First-principles data

Task: estimate the BLYP result for triclinic CaSrCl2Br2 (No. 2) (remark: doubtful: it includes the strain energy of another functional's geometry).
Answer: enthalpy of mixing ΔH_mix from the P21/m end members SrClBr and CaClBr 4.092 meV/atom